Computed values

| Compound | Symmetry | Case | Theory | Remark | Result |
|---|---|---|---|---|---|
| Na3As-type sodium phosphide | - | - | r2SCAN meta-GGA | without LO-TO splitting | highest phonon wavenumber at q = 0 (without LO–TO splitting) 238 cm-1 |
| V2CN | No. 187 | - | PET-OMat-S (machine-learned potential) | - | volume per atom 10.4 A^3/atom |
| K2SiAs2 | Ibam | - | r2SCAN+rVV10 | - | volume per atom 29.0 A^3/atom |
| RuCoSi2 | P4/mmm | - | DFT (PBE) | - | volume per atom 11.8 A^3/atom |
| Al2GaInSe6 | No. 8 | +1.2% biaxial strain in the (001) plane | HSE06@PBE | - | theoretical bandgap 2.06 eV |
| PbNa2SeBr2 | No. 139 | - | optB86b-vdW | - | D_calc 4.90 g/cm³; energy above the convex hull of competing phases 56 meV per atom |
| Tm2Mn2O7 | Fd-3m | - | r2SCAN+U | - | incompressibility 217 GPa |
| AlSi38BC38N2 | No. 6 | Sc-on-Si substitution | the study of a defect (r2SCAN, against HSE06's band edges, with one trapped carrier's self-interaction removed) | - | classical capture barrier 4.74 eV; peak position of the acceptor luminescence band 2.09 eV; ΔE_f of the defect at midgap under optimal growth conditions for its formation 2.65 eV |
| GdBiHfO2 | I4mm | - | r2SCAN meta-GGA | - | volume per atom 17.9 A^3/atom |
| ordered Si0.5Ge0.5 | No. 187 | -2.4% biaxial strain in the (10-10) plane | DFT (PBEsol) | - | incompressibility 95 GPa |
| Hg3Th7 | No. 186 | - | DFT-LDA | - | formation energy per atom -0.09 eV per atom |
| NbCoTe2 | No. 64 | - | r2SCAN+rVV10 | - | maximum plasma frequency over all directions 2.09 eV; largest minus smallest principal plasma frequency 1.37 eV |